{"formula": "Mg2TiZn3", "sg": "P4/mmm", "xc": "DFT (r2SCAN)", "reflectance at 450 nm [%]": 56, "reflectance at 550 nm [%]": 60, "reflectance at 633 nm [%]": 61, "reflectance at 650 nm [%]": 61}
{"formula": "monoclinic Al7Rh4La3", "sg": "C2/m", "xc": "DFT (r2SCAN)", "reflectance at 450 nm [%]": 52, "reflectance at 550 nm [%]": 58, "reflectance at 633 nm [%]": 61, "reflectance at 650 nm [%]": 61}
{"formula": "Ta3WRu2", "sg": "Imma", "xc": "DFT (r2SCAN)", "reflectance at 450 nm [%]": 59, "reflectance at 550 nm [%]": 59, "reflectance at 633 nm [%]": 59, "reflectance at 650 nm [%]": 59}
{"formula": "AlB2-type zirconium boride", "xc": "DFT (r2SCAN)", "reflectance at 450 nm [%]": 49, "reflectance at 550 nm [%]": 53, "reflectance at 633 nm [%]": 53, "reflectance at 650 nm [%]": 54}
{"formula": "Y4BiSb2Se", "sg": "P2/m", "xc": "r2SCAN+rVV10", "reflectance at 450 nm [%]": 36, "reflectance at 550 nm [%]": 37, "reflectance at 633 nm [%]": 35, "reflectance at 650 nm [%]": 34}
{"formula": "monoclinic BiZr3", "sg": "P21/m", "xc": "DFT (r2SCAN)", "reflectance at 450 nm [%]": 50, "reflectance at 550 nm [%]": 49, "reflectance at 633 nm [%]": 50, "reflectance at 650 nm [%]": 50}
{"formula": "Zr2TaRh3", "sg": "Immm", "xc": "DFT (r2SCAN)", "reflectance at 450 nm [%]": 49, "reflectance at 550 nm [%]": 51, "reflectance at 633 nm [%]": 52, "reflectance at 650 nm [%]": 51}
{"formula": "TaCuGa", "sg": "I4/mmm", "xc": "DFT (r2SCAN)", "reflectance at 450 nm [%]": 45, "reflectance at 550 nm [%]": 47, "reflectance at 633 nm [%]": 48, "reflectance at 650 nm [%]": 47}
{"formula": "BaPt4Si4", "sg": "I4/m", "xc": "DFT (r2SCAN)", "reflectance at 450 nm [%]": 49, "reflectance at 550 nm [%]": 42, "reflectance at 633 nm [%]": 40, "reflectance at 650 nm [%]": 39}
{"formula": "orthorhombic AlCu", "sg": "P212121", "xc": "DFT (r2SCAN)", "reflectance at 450 nm [%]": 74, "reflectance at 550 nm [%]": 75, "reflectance at 633 nm [%]": 74, "reflectance at 650 nm [%]": 74}
{"formula": "cubic V4Cu3O12", "sg": "Im-3", "xc": "r2SCAN+U", "reflectance at 450 nm [%]": 36, "reflectance at 550 nm [%]": 36, "reflectance at 633 nm [%]": 35, "reflectance at 650 nm [%]": 33}
{"formula": "ThRuIn", "sg": "C2/m", "xc": "DFT (r2SCAN)", "reflectance at 450 nm [%]": 47, "reflectance at 550 nm [%]": 51, "reflectance at 633 nm [%]": 52, "reflectance at 650 nm [%]": 52}
{"formula": "PtCuAu3", "sg": "C2/c", "xc": "DFT (r2SCAN)", "reflectance at 450 nm [%]": 52, "reflectance at 550 nm [%]": 59, "reflectance at 633 nm [%]": 62, "reflectance at 650 nm [%]": 63}
{"formula": "Ta2Pd5Pt5", "sg": "C2/m", "xc": "DFT (r2SCAN)", "reflectance at 450 nm [%]": 59, "reflectance at 550 nm [%]": 60, "reflectance at 633 nm [%]": 62, "reflectance at 650 nm [%]": 62}
{"formula": "monoclinic Y4GeAsTe2", "sg": "P2/m", "xc": "r2SCAN+rVV10", "reflectance at 450 nm [%]": 33, "reflectance at 550 nm [%]": 33, "reflectance at 633 nm [%]": 35, "reflectance at 650 nm [%]": 35}
{"formula": "orthorhombic Mo3VTa", "sg": "Cmcm", "xc": "DFT (r2SCAN)", "reflectance at 450 nm [%]": 60, "reflectance at 550 nm [%]": 60, "reflectance at 633 nm [%]": 61, "reflectance at 650 nm [%]": 61}
{"formula": "rhombohedral Y8CP3S3", "sg": "R-3m", "xc": "DFT (r2SCAN)", "reflectance at 450 nm [%]": 25, "reflectance at 550 nm [%]": 23, "reflectance at 633 nm [%]": 15, "reflectance at 650 nm [%]": 15}
{"formula": "tetragonal In6Pd4Ca", "sg": "I-42m", "xc": "DFT (r2SCAN)", "reflectance at 450 nm [%]": 59, "reflectance at 550 nm [%]": 59, "reflectance at 633 nm [%]": 54, "reflectance at 650 nm [%]": 54}
{"formula": "monoclinic TiTeSe", "sg": "P21/m", "xc": "r2SCAN+rVV10", "reflectance at 450 nm [%]": 33, "reflectance at 550 nm [%]": 30, "reflectance at 633 nm [%]": 36, "reflectance at 650 nm [%]": 38}
{"formula": "La2AgAl", "sg": "P4/mmm", "xc": "DFT (r2SCAN)", "reflectance at 450 nm [%]": 53, "reflectance at 550 nm [%]": 63, "reflectance at 633 nm [%]": 64, "reflectance at 650 nm [%]": 64}
{"formula": "orthorhombic Au5PtLa6", "sg": "Immm", "xc": "DFT (r2SCAN)", "reflectance at 450 nm [%]": 37, "reflectance at 550 nm [%]": 67, "reflectance at 633 nm [%]": 60, "reflectance at 650 nm [%]": 58}
{"formula": "tetragonal AlGa5In", "sg": "P4/mmm", "xc": "DFT (r2SCAN)", "reflectance at 450 nm [%]": 88, "reflectance at 550 nm [%]": 87, "reflectance at 633 nm [%]": 88, "reflectance at 650 nm [%]": 88}
{"formula": "hexagonal AlAgCuMg3Y3", "sg": "P-6", "xc": "DFT (r2SCAN)", "reflectance at 450 nm [%]": 58, "reflectance at 550 nm [%]": 68, "reflectance at 633 nm [%]": 64, "reflectance at 650 nm [%]": 64}
{"formula": "tetragonal Ta3Zr4", "sg": "I4/mmm", "xc": "DFT (r2SCAN)", "reflectance at 450 nm [%]": 44, "reflectance at 550 nm [%]": 51, "reflectance at 633 nm [%]": 60, "reflectance at 650 nm [%]": 63}